Simulation summary

Q: What does rev-vdW-DF2 give for 1T-hafnium diselenide?
A: The Γ-point frequency of the computational cell's topmost phonon branch is 214.9 cm⁻¹.

Q: What does EAM (force field) give for PtAg2Au (space group P4/mmm, no. 123)?
A: The Γ-point frequency of the computational cell's topmost phonon branch is 200.3 cm⁻¹.

Task: estimate the r²SCAN+D3(BJ)-ATM result for MgCd3Se4 (space group P-43m, no. 215).
Answer: Γ-point frequency of the computational cell's topmost phonon branch 281.3 cm⁻¹

Task: estimate the PBEsol result for CdPb3Sn2Se4Te2 (space group C2, no. 5) (remark: doubtful: it relaxed to a cell whose proportions differ from the given one's by over 8%).
Answer: Γ-point frequency of the computational cell's topmost phonon branch 138.1 cm⁻¹ and E_mix (ref. Pb2SnSe2Te and Cd2SnSe2Te, both Immm) 9.878 meV per atom

Task: estimate the PBEsol result for zirconium dioxide (space group C2/m, no. 12).
Answer: Γ-point frequency of the computational cell's topmost phonon branch 804.7 cm⁻¹

Task: estimate the PBEsol result for Fe3Cd (space group Cmmm, no. 65).
Answer: Γ-point frequency of the computational cell's topmost phonon branch 284.3 cm⁻¹

Task: estimate the HSE06 result for RbKTl2BrCl3 (space group Pm).
Answer: Γ-point frequency of the computational cell's topmost phonon branch 140.4 cm⁻¹ and E_mix (ref. RbKTl2Cl4 and RbKTl2Br4, both P2/m) 1.628 meV per atom

Q: What does r2SCAN give for Y4FeRuNi2 (space group I4/mmm, no. 139) (remark: doubtful: the cells may be in different spin or electronic states, so their differences needn't come from the stated change)?
A: The Γ-point frequency of the computational cell's topmost phonon branch is 218.2 cm⁻¹ and the E_mix (ref. Y2RuNi and Y2FeNi, both P4/mmm) is 56.65 meV per atom.

Q: What does r²SCAN+D3(BJ) give for Al4TeSe2S (space group Pm, no. 6)?
A: The Γ-point frequency of the computational cell's topmost phonon branch is 465.6 cm⁻¹.

Task: estimate the PET-MAD-S 1.6 (machine-learned potential) result for YSc3Ag6 (space group Amm2, no. 38).
Answer: Γ-point frequency of the computational cell's topmost phonon branch 208.5 cm⁻¹ and E_mix (ref. Sc2Ag3 and Y2Ag3, both I4/mmm) 11.46 meV per atom

Q: What does PET-MAD-S 1.6 (machine-learned potential) give for Rb3TlTa2S2Br10 (space group Pmm2, no. 25)?
A: The Γ-point frequency of the computational cell's topmost phonon branch is 483.6 cm⁻¹.

Task: estimate the HSE06 result for K2PbI4 (space group C2/m, no. 12).
Answer: Γ-point frequency of the computational cell's topmost phonon branch 109.1 cm⁻¹